non-crystalline Si0.6B0.32Al0.08O0.72N0.72 by r²SCAN (remark: a learned potential made the glass) → low-frequency dielectric constant 5.593
amorphous Sn54Zr29Zn10Ga7 oxide by r²SCAN (remark: a learned potential made the glass) → low-frequency dielectric constant 15.306
amorphous Ge50Se31Te19 by r²SCAN (remark: a learned potential made the glass) → low-frequency dielectric constant 27.159
non-crystalline Si0.58Al0.15B0.14Sr0.13O0.94N0.53 by r²SCAN (remark: a learned potential made the glass) → low-frequency dielectric constant 7.10
amorphous Sb27Sn8Se65 by r²SCAN+rVV10 (remark: a learned potential made the glass) → ε_s 23.6
non-crystalline Si0.72Al0.19B0.09O0.49N0.91 by r²SCAN (remark: a learned potential made the glass) → low-frequency dielectric constant 7.349
non-crystalline Si0.58La0.25Al0.17O0.8N0.66 by r²SCAN (remark: a learned potential made the glass) → low-frequency dielectric constant 13.320
non-crystalline Sn0.63In0.21Ga0.16O1.815 by r²SCAN (remark: a learned potential made the glass) → low-frequency dielectric constant 14.721
non-crystalline ZnO-GeO2-SiO2 (molar ratio 50:26:24) by r²SCAN (remark: a learned potential made the glass) → low-frequency dielectric constant 9.37
non-crystalline Se54Ge38S8 by r²SCAN (remark: a learned potential made the glass) → low-frequency dielectric constant 11.195
non-crystalline SiO2-P2O5 (molar ratio 83.7:16.3) by r²SCAN (remark: a learned potential made the glass) → low-frequency dielectric constant 4.17
amorphous Hf0.74Y0.26O1.454N0.277 by r²SCAN (remark: a learned potential made the glass) → low-frequency dielectric constant 20.663
amorphous Zn67Ga26In7 oxide by r²SCAN (remark: a learned potential made the glass) → low-frequency dielectric constant 12.255
non-crystalline Hf0.58Al0.42O0.72N0.72 by r²SCAN (remark: a learned potential made the glass) → low-frequency dielectric constant 18.770
non-crystalline Se58Ge35Ga7 by r²SCAN (remark: a learned potential made the glass) → low-frequency dielectric constant 14.575
non-crystalline TiO2-SiO2-ZrO2-GeO2 (24 mol% SiO2, 24 mol% ZrO2 and 22 mol% GeO2, balance TiO2) by r²SCAN (remark: a learned potential made the glass) → low-frequency dielectric constant 12.766